| crystal | symmetry | theory | result |
|---|---|---|---|
| Be2Mg5ZnS8 | C2, monoclinic | MACE-MPA-0 (machine-learned potential) | unit cell volume 649.2 Å³; number of formula units Z 2 |
| CaLa2Cu | R-3m, rhombohedral | HSE | unit cell volume (hexagonal axes) 419.3 Å³; number of formula units Z 3; volume per atom 34.94 Å³ |
| ZnCd2HgS4 | I-42m, tetragonal | r²SCAN | unit cell volume 383.5 Å³; number of formula units Z 2; volume per atom 23.97 Å³ |
| Pd5SbAs | P4/mmm, tetragonal | r²SCAN | unit cell volume (7 atoms) 115.0 Å³; volume per atom 16.43 Å³ |